Computed values

When RaKPS4 (space group Pnma, No. 62) is calculated with r2SCAN+rVV10, the unit-cell volume is 812.3 Å³ and the number of formula units Z is 4. We ran SevenNet-0 (machine-learned potential) on Cu2Pt2Ba (space group I4/mmm, No. 139) and found that its cell volume is 204.2 Å³ and its number of atoms in the cell is 10. We ran DFT (PBEsol) on CaCu2GeTe4 (space group C2, No. 5) and found that its volume of the conventional unit cell is 479.1 Å³ and its number of formula units Z is 2. When Pd2MnSn (space group Fm-3m) is calculated with LAK, the volume of the conventional unit cell is 278.7 Å³ and the number of formula units Z is 4. We ran DFT (r2SCAN) on Ag2CaSe2 (space group P-3m1, No. 164) and found that its cell volume V (5 atoms) is 116.0 Å³. We ran DFT (r2SCAN) on T′-type La-326 and found that its volume of the unit cell (Z = 2) is 301.6 Å³. When FeCs2Te3 (space group Cmcm, No. 63) is calculated with r2SCAN+rVV10, the unit cell volume (Z = 4) is 958.6 Å³. We ran MACE-MPA-0 (machine-learned potential) on InBO3 (indium orthoborate) (space group Pmmn, No. 59) and found that its unit cell volume is 115.7 Å³, its number of atoms in the cell is 10 and its volume per atom is 11.57 Å³. When MnKSbI6 (space group P312, No. 149) is calculated with MACE-MPA-0 (machine-learned potential), the unit-cell volume is 406.6 Å³ and the number of atoms in the cell is 9. We ran MS2 on InCsCl3 (space group I4/m, No. 87) and found that its unit cell volume (100 atoms) is 3236 Å³. We ran DFT (r2SCAN) on FeMnYB2 (space group I-4m2, No. 119) and found that its unit cell volume (10 atoms) is 123.3 Å³. When Heusler MnNi2Sb (space group Fm-3m) is calculated with DFT (r2SCAN), the unit cell volume is 219.2 Å³ and the number of formula units Z is 4. When TaTiO4 (space group Cmmm, No. 65) is calculated with DFT (r2SCAN), the conventional cell volume (12 atoms) is 134.6 Å³. We ran SevenNet-l3i5 (machine-learned potential) on ReCoB (space group Pnma) and found that its volume of the conventional unit cell is 120.5 Å³ and its number of formula units Z is 4. We ran r2SCAN+rVV10 on La4CTe2S (space group P2/m, No. 10) and found that its unit cell volume is 225.3 Å³ and its number of formula units Z is 1. We ran DFT (PBEsol) on BaCuS2 (space group P4/mmm) and found that its cell volume V is 92.87 Å³ and its number of atoms in the cell is 4. When In2GaTe3 (space group I4/mmm) is calculated with DFT (PBEsol), the conventional cell volume is 330.3 Å³ and the number of formula units Z is 2. When ordered GaSb0.75As0.25 (space group P-43m, No. 215) is calculated with DFT (PBEsol), the cell volume (8 atoms) is 216.4 Å³. We ran MS-B86bl on LaB2C2 (space group P4/mbm, No. 127) and found that its volume of the conventional unit cell is 116.4 Å³ and its number of atoms in the cell is 10. When ZnAg2Se4 (space group I41/a, No. 88) is calculated with r2SCAN+SOC, the cell volume V (Z = 4) is 612.8 Å³ and the volume per atom is 21.89 Å³. We ran MACE-MPA-0 (machine-learned potential) on Zr4SiGe3Te2Se2 (space group Fmm2) (remark: doubtful: it relaxed to a cell whose proportions differ from the given one's by over 8%) and found that its volume of the unit cell is 973.4 Å³, its number of formula units Z is 4 and its volume per atom is 20.28 Å³. We ran DFT (PBEsol) on HgCoS2 (space group R-3m) and found that its cell volume (hexagonal axes, Z = 3) is 212.9 Å³. When Zn2HgCdTe2Se2 (space group Cm, No. 8) is calculated with PET-OMat-S (machine-learned potential), the unit cell volume (16 atoms) is 478.3 Å³ and the volume per atom is 29.89 Å³. We ran DFT (r2SCAN) on LiPd2Te (space group Fm-3m) and found that its cell volume (16 atoms) is 262.9 Å³ and its volume per atom is 16.43 Å³. When GaFeMnCr (space group I-4m2, No. 119) is calculated with DFT (r2SCAN), the conventional cell volume is 106.3 Å³ and the number of atoms in the cell is 8. We ran DFT (r2SCAN) on BiAs3 (space group R-3m) (remark: doubtful: it relaxed to a cell whose proportions differ from the given one's by over 8%) and found that its unit-cell volume (hexagonal axes, Z = 6) is 654.3 Å³ and its volume per atom is 27.26 Å³. When Al2GaP3 (space group P3m1, No. 156) is calculated with DFT (PBEsol), the cell volume is 122.1 Å³, the number of atoms in the cell is 6 and the volume per atom is 20.35 Å³. We ran revTPSS on α-trimanganese tetroxide and found that its cell volume V (Z = 4) is 310.2 Å³ and its volume per atom is 11.08 Å³. When Y3IrNi2 (space group P4/mmm) is calculated with MACE-MPA-0 (machine-learned potential), the cell volume is 119.3 Å³, the number of atoms in the cell is 6 and the volume per atom is 19.88 Å³. When ordered Al0.625In0.375 (space group Amm2, No. 38) is calculated with mBEEF, the unit-cell volume (16 atoms) is 338.0 Å³. When Al2Zn3O6 (space group R3m, No. 160) is calculated with DFT (r2SCAN), the conventional cell volume (hexagonal axes) is 344.6 Å³, the number of formula units Z is 3 and the volume per atom is 10.44 Å³. We ran PET-OMat-S (machine-learned potential) on Sn3GeS6SeTe (space group Cm, No. 8) and found that its unit cell volume is 597.5 Å³ and its number of formula units Z is 2.